Calculated properties

r2SCAN with HSE06 band edges predicts that F on O's site in CrVO4-type InPO4 (space group Cmcm) (site 8f at 0 0.25 0.06, in the growth that favours it most) (remark: further charges may be stable) has a formation energy (charge +1, Fermi level at VBM) of -2.49 eV, a formation energy (charge 0, Fermi level at VBM) of 1.16 eV and a formation energy (charge -1, Fermi level at VBM) of 5.82 eV.

CHGNet 0.3.0 (machine-learned potential) predicts that TiS2 (space group P42/mnm) (remark: without LO-TO splitting) has a highest Γ-point phonon frequency of 382 cm^-1.

DFT (r2SCAN) gives a pair made of boron on a lattice site and nitrogen on a lattice site (BC–NC) in cubic C (carbon) (space group Fd-3m) a lowest energy found at a separation of 2.52 Å relative to the nearest-neighbor pair (charge state 0) of 1.24 eV, a lowest energy found at a separation of 2.95 Å relative to the nearest-neighbor pair (charge state 0) of 1.39 eV and a lowest energy found at a separation of 3.56 Å relative to the nearest-neighbor pair (charge state 0) of 1.51 eV.

hybrid DFT (HSE06) predicts that Al2AsSb (space group R3m) has a computed lowest direct bandgap of 1.336 eV.